Computed values

CdZnS2 (P-4m2) by RPBE → direction-averaged hole mass m_h (harmonic mean) 0.348 m_0
Ti₂TaNbRu₄ (No. 123), neutral boron interstitial, cell size N_atoms = 32 by PBEsol → maximum host-atom displacement Δr_max 0.406 angstrom
Bi2O2Se (I4/mmm) by LDA → calculated lowest direct bandgap 1.368 eV
Na3BO3 (Pnnm) by r2SCAN, of the electrons alone, at long wavelengths → optical refractive index 1.538, double refraction 0.063
CaCuSbF (No. 129) by r2SCAN+rVV10 → calculated band-gap energy 0.0 eV
B2 SrCd by PBE → Debye temperature from elastic wave velocities 183.4 K
Pb₂ZnTe₃ (No. 160) by r²SCAN → enthalpy of formation -0.5 eV/atom
TaIrCo₂ (No. 123) by PBEsol → c13 203.1 GPa, c33 443.6 GPa, c44 205.6 GPa, ν_VRH 0.267, longitudinal acoustic velocity (polycrystalline average) 5.678 km s⁻¹, transverse sound velocity v_t of the polycrystalline aggregate 3.201 km s⁻¹
AuAgO (No. 216) by SevenNet-0 (machine-learned potential) → lowest zone-center optical phonon frequency (negative if imaginary) -200.9 cm⁻¹
Si doped with 3×10¹⁴ cm⁻³ B under +0.6% strain by effective-mass theory with HSE06 parameters and dopant level, in ionisation statistics → freeze-out temperature T_f 58.2 K
ceria (CeO2) (Fm-3m) by r²SCAN → length of lattice vector a 5.435 angstrom, ρ 7.121 g/cm³, mean NN distance 2.353 angstrom, shortest O–neighbor distance in the first coordination shell 2.353 angstrom, longest O bond length in the first coordination shell 2.353 angstrom; vs experiment: a = 5.411 Å (fluorite, powder, after six TPR/OSC redox cycles, XRD), density 7.28 g/cm³ (cubic, theoretical density)
MgPdAl (No. 62) by PBE → calculated band-gap energy 0.0 eV